First-principles data

Co5PdCu2 (R3m)
functional: DFT (PBEsol)
remark: another spin order may be lower
magnetic moment: 8.42 μB per formula unit

Sc2ZnGe (Fm-3m)
functional: DFT (r2SCAN)
magnetic moment: 0.00 μB per formula unit

CsBaLuTe3 (Cmcm)
functional: DFT (PBE)
magnetic moment: 0.00 μB per formula unit

TaNbCo4 (P-6m2)
functional: DFT (r2SCAN)
remark: another spin order may be lower
magnetic moment: 7.25 μB per formula unit

Li2Cd3O4 (R-3m)
functional: DFT (r2SCAN)
magnetic moment: 0.00 μB per formula unit

Fe7P4 (P-6m2)
functional: DFT (r2SCAN)
magnetic moment: 0.00 μB per formula unit

Zr33PdAu11C30 (P3)
functional: DFT (r2SCAN)
magnetic moment: 0.00 μB per formula unit

RbAgCrBr6 (P312)
functional: r2SCAN+U+rVV10
magnetic moment: 2.00 μB per formula unit

CsKMoF6 (F-43m)
functional: DFT (r2SCAN)
remark: another spin order may be lower
magnetic moment: 2.00 μB per formula unit

TiVCrN3 (P3m1)
functional: DFT (PBEsol)
remark: doubtful; another spin order may be lower
magnetic moment: 2.26 μB per formula unit

Ti2Ni3Rh3 (Pmmm)
functional: DFT (r2SCAN)
magnetic moment: 1.82 μB per formula unit

Nb2Pd3Se8 (Pbam)
functional: DFT (r2SCAN)
magnetic moment: 0.00 μB per formula unit

LuRhC2 (Amm2)
functional: r2SCAN+rVV10
magnetic moment: 0.00 μB per formula unit

Fe3Co4Ni2Sn3 (P-3m1)
functional: DFT (r2SCAN)
remark: another spin order may be lower
magnetic moment: 16.12 μB per formula unit

Rb2AuBi (Cmcm)
functional: DFT (r2SCAN)
magnetic moment: 0.00 μB per formula unit

Re6Pb2MnO18 (R-3m)
functional: DFT (r2SCAN)
remark: another spin order may be lower
magnetic moment: 8.26 μB per formula unit

YCu2Si2 (I4/mmm)
functional: DFT (r2SCAN)
magnetic moment: 0.00 μB per formula unit

LiAgCrF6 (C2/c)
functional: r2SCAN+U
remark: the magnetic order is undecided
magnetic moment: 2.00 μB per formula unit

MnFePtNi9 (P4mm)
functional: DFT (PBEsol)
remark: another spin order may be lower
magnetic moment: 11.74 μB per formula unit

TiP2Se6 (Fdd2)
functional: r2SCANh
magnetic moment: 0.00 μB per formula unit

Rb3LaBi2 (Ibam)
functional: r2SCAN+rVV10
magnetic moment: 0.00 μB per formula unit

caustic soda (Imm2)
functional: DFT (r2SCAN)
magnetic moment: 0.00 μB per formula unit

W2MoCrN4 (P-62m)
functional: hybrid DFT (HSE06)
remark: doubtful; another spin order may be lower
magnetic moment: 1.84 μB per formula unit

Cd5P2I4 (P31m)
functional: r2SCAN+rVV10
magnetic moment: 0.00 μB per formula unit

NbMnAuSnSi (Pm)
functional: DFT (r2SCAN)
magnetic moment: 0.00 μB per formula unit

Pb2RuNbO6 (I4/m)
functional: DFT (r2SCAN)
remark: another spin order may be lower
magnetic moment: 1.00 μB per formula unit

CsH3 (P4/mmm)
functional: hybrid DFT (HSE06)
magnetic moment: 0.00 μB per formula unit

HgIF (Pmmn)
functional: r2SCAN+D4
magnetic moment: 0.00 μB per formula unit

CoNiSnO4 (Imma)
functional: PBE+U
remark: another spin order may be lower
magnetic moment: 1.00 μB per formula unit

CuSbF6 (R-3)
functional: rev-vdW-DF2
magnetic moment: 0.10 μB per formula unit

La2FeTe (R-3m)
functional: PBEsol+SOC
remark: another spin order may be lower
magnetic moment: 1.26 μB per formula unit

RbAg5Se3 (P4/nbm)
functional: DFT (r2SCAN)
magnetic moment: 0.00 μB per formula unit